Simulation summary

CaRhF6 (space group R-3) was studied in HSE, where its theoretical Eg equals 2.25 eV.
Within PET-OMat-S (machine-learned potential), WTiMo2O8 (space group Cm) is found to have a compression modulus of 151 GPa.
Within r²SCAN with HSE06 band edges, LaPt5 on Si(111) (remark: this method failed its lab check) is found to have an Ec − EF at the interface of 0.73 eV and an EF − Ev at the interface of 0.39 eV.
Within r²SCAN, Sr2MgCu6Zn (space group C2/m) is found to have an unscreened free-carrier plasma energy ħω_p of 4.11 eV, a minimum unscreened plasma energy over polarizations of 3.56 eV, a lowest plasmon frequency of 9.24 eV, a localized surface plasmon resonance quality factor −ε1/ε2 at 633 nm of 1.1, a solar energy absorption of an opaque layer of 30 % and a T_lum (film thickness 10 nm) of 38 %.
Within r²SCAN+rVV10 with HSE06 band edges, the O_Sb defect in Ba2AgSb (space group Fm-3m) is found to have a zero-phonon transition energy for electron capture by the q = +1 defect of 0.26 eV, a relaxation energy for electron capture in charge state +1 of 0.07 eV, a PL peak position for radiative electron capture by the +1 charge state of 0.18 eV and a PL band width W(300 K) for electron capture by the +1 state of 0.15 eV.
Within LAK, GaH3 (space group Immm) (on the lattice of AlH3) is found to have a density of states N(E) averaged over approximately EF ± 0.2 eV of 0.063 states/eV per atom.
The Se_P defect in alpha-ZnP2 (space group P4_32_12) (site 8b at 0.01 0.02 0.37, in the growth that favours it most) was studied in r²SCAN with HSE06 band edges, where its ΔEf(q = +1) with the Fermi energy at the VBM equals 0.28 eV, its ΔEf(q = 0) with the Fermi energy at the VBM equals 1.81 eV and its ΔEf(q = -1) with the Fermi energy at the VBM equals 3.56 eV.
rhombohedral Bi2Se3 was studied in r²SCAN+D3(BJ), where its lowest zone-center optical phonon frequency (negative if imaginary) equals 40.19 cm^-1.
PdCr6S8 (space group R-3) was studied in r²SCAN shifted to the HSE06 gap, where its long-wavelength refractive index equals 3.89, its electronic contribution to the dielectric constant equals 15.1, its refractive index at 589 nm equals 3.47, its optical birefringence (λ → ∞) equals 0.081, its birefringence at 589 nm equals 0.615 and its photon energy at which the direct absorption coefficient reaches 1 μm⁻¹ equals 0.87 eV.
Rb2Li2PtO4 (space group C2/m) was studied in LDA (remark: doubtful: it includes the strain energy of another functional's geometry), where its formation energy per atom equals -1.56 eV per atom.
TlLaCdSe3 (space group Cmcm) was studied in r²SCAN+rVV10, where its E_above_hull equals 43 meV atom⁻¹, its atomization energy per atom equals 3.97 eV per atom, its density equals 6.45 g cm⁻³ and its SOC-corrected formation energy equals -1.269 eV per atom.
BiCrSnO6 (space group P4_2nm) was studied in r²SCAN+U, where its formation energy per atom equals -1.71 eV per atom.